Task: estimate the r²SCAN result for CaMg4Nd intermetallic [F-43m, no. 216] (remark: not the ground state).
Answer: conventional cell volume (Z = 4) 675.8 Å³

Task: estimate the PET-OMat-S (machine-learned potential) result for CdCuB4H16 [Cmm2].
Answer: cell volume 390.4 Å³ and number of atoms in the cell 44

Task: estimate the PET-OMat-S (machine-learned potential) result for palladium gold zinc germanide (PdAuZn2Ge2) [R3m, no. 160].
Answer: unit cell volume (hexagonal axes, 18 atoms) 336.7 Å³

Q: What does r²SCAN give for PtCuBe2 intermetallic [Fm-3m, no. 225]?
A: The cell volume is 169.1 Å³ and the number of formula units Z is 4.

Task: estimate the r²SCAN result for tin molybdenum oxide (SnMoO4) [Pnna, no. 52].
Answer: unit cell volume 333.8 Å³ and number of formula units Z 4

Q: What does PBEsol give for VAu2 [I4/mmm] (remark: not the ground state)?
A: The unit cell volume (6 atoms) is 95.58 Å³.

Task: estimate the SevenNet-l3i5 (machine-learned potential) result for La5CoIn intermetallic [P4/mmm, no. 123].
Answer: cell volume (7 atoms) 212.1 Å³ and volume per atom 30.30 Å³

Q: What does HSE06 give for potassium calcium magnesium arsenide (K2CaMgAs2) [P-4m2, no. 115]?
A: The volume of the conventional unit cell is 179.9 Å³ and the number of formula units Z is 1.